According to r²SCAN+rVV10, MoK$_2$S$_4$ in Pnma, #62 has a conventional cell volume of 764.1 Å³ and a number of atoms in the cell of 28. At the DFT-r2SCAN level, Ag$_2$BaO$_2$ in I4$_1$/amd, #141 shows a cell volume V (20 atoms) of 371.6 Å³. At the DFT-HSE06 level, SnAl$_2$GaCo$_4$ in Pmmm, #47 (remark: doubtful) shows a unit cell volume of 100.8 Å³, a number of formula units Z of 1 and a volume per atom of 12.60 Å³. At the MACE-MPA-0 (machine-learned potential) level, Li$_2$SrSiSSe$_3$ in Cm, #8 shows a cell volume of 368.5 Å³, a number of formula units Z of 2 and a volume per atom of 23.03 Å³. At the DFT-PBEsol level, TiFe2Al in P4/mmm shows a unit cell volume of 47.77 Å³ and a number of formula units Z of 1. According to DFT-r2SCAN, Sn$_3$Au$_4$AgCa$_2$ in P$\bar{4}$m2, #115 has a unit cell volume (10 atoms) of 236.1 Å³ and a volume per atom of 23.61 Å³. According to DFT-r2SCAN, Ga$_2$Cu$_2$Mg$_7$ in C2/m, #12 has a unit cell volume of 409.9 Å³, a number of formula units Z of 2 and a volume per atom of 18.63 Å³. At the HSE06+D3 level, TaZrN$_3$ in R$\bar{3}$, #148 shows a cell volume (hexagonal axes) of 354.0 Å³ and a number of formula units Z of 6. According to DFT-r2SCAN, HfWO4 in P21/c has a volume of the unit cell (Z = 12) of 840.2 Å³ and a volume per atom of 11.67 Å³. At the SevenNet-l3i5 (machine-learned potential) level, B2 RuHf shows a conventional cell volume of 34.20 Å³ and a number of atoms in the cell of 2. At the DFT-PBE level, Al$_4$CuNi in P4/mmm, #123 shows a cell volume (Z = 1) of 95.06 Å³. At the DFT-PBEsol level, In$_3$NAs$_2$ in Imm2, #44 shows a volume of the unit cell of 278.5 Å³ and a number of formula units Z of 2. At the r²SCAN+rVV10 level, SnCd$_3$P$_2$S$_2$ in Pmc2$_1$, #26 shows a cell volume of 402.1 Å³, a number of formula units Z of 2 and a volume per atom of 25.13 Å³. According to DFT-PBEsol, PbCo$_2$Mg$_2$ in P4/mbm, #127 has a unit cell volume (10 atoms) of 169.3 Å³. According to LAK, VO in I4/mmm, #139 has a cell volume (Z = 2) of 41.97 Å³. According to r²SCAN+rVV10, MoZrTe$_4$ in P$\bar{6}$m2, #187 has a unit cell volume of 169.5 Å³ and a number of atoms in the cell of 6. According to optB88-vdW, sulvanite-type TaCu$_3$Se$_4$ has a cell volume V of 186.3 Å³, a number of atoms in the cell of 8 and a volume per atom of 23.29 Å³. At the DFT-r2SCAN level, Mo$_3$GaO$_6$ in P1, #1 shows a unit cell volume (80 atoms) of 959.2 Å³. According to DFT-r2SCAN, Zr$_3$BN in Cmcm, #63 has a cell volume V (Z = 4) of 300.6 Å³. At the PET-OMAD-S (machine-learned potential) level, Sn$_6$Se$_4$S in C2, #5 shows a unit cell volume of 562.8 Å³, a number of formula units Z of 2 and a volume per atom of 25.58 Å³. At the DFT-r2SCAN level, Ga$_3$Y in Pm$\bar{3}$m, #221 shows a volume of the conventional unit cell (Z = 1) of 76.48 Å³ and a volume per atom of 19.12 Å³. At the r²SCAN+D3(BJ)-ATM level, Nb$_3$Ta$_2$HfC$_6$ in P4/mmm, #123 shows a unit cell volume (12 atoms) of 135.8 Å³. At the DFT (LDA) level, SnInLi$_2$ in Fm$\bar{3}$m, #225 shows a unit-cell volume of 293.6 Å³, a number of atoms in the cell of 16 and a volume per atom of 18.35 Å³. According to PW91, CuCo in P$\bar{6}$m2, #187 has a cell volume V of 22.84 Å³, a number of atoms in the cell of 2 and a volume per atom of 11.42 Å³. At the DFT-PBEsol level, LuGaAl2O6 in R3m shows a unit cell volume (hexagonal axes) of 315.5 Å³ and a number of formula units Z of 3. According to MACE-MPA-0 (machine-learned potential), WNb$_3$O$_8$ in P2/m, #10 has a unit cell volume of 148.3 Å³ and a number of formula units Z of 1. According to MACE-MPA-0 (machine-learned potential), rutile MoO2 in P42/mnm has a cell volume V (6 atoms) of 73.19 Å³ and a volume per atom of 12.20 Å³. According to r²SCAN+U, CrFeCsF$_6$ in Imma, #74 has a cell volume of 567.7 Å³, a number of atoms in the cell of 36 and a volume per atom of 15.77 Å³. At the DFT-r2SCAN level, cubic TiBaO$_3$ shows a unit cell volume of 63.70 Å³ and a number of formula units Z of 1. According to Tersoff (force field), α-Ge has a cell volume V of 181.0 Å³, a number of atoms in the cell of 8 and a volume per atom of 22.63 Å³. According to r²SCAN+D4, Nb$_5$Te$_2$Br$_8$ in C2/m, #12 has a conventional cell volume of 1549 Å³, a number of formula units Z of 4 and a volume per atom of 25.82 Å³. At the r²SCAN+U level, ZrCr$_2$NiO$_6$ in Pc, #7 shows a cell volume of 809.6 Å³, a number of formula units Z of 8 and a volume per atom of 10.12 Å³.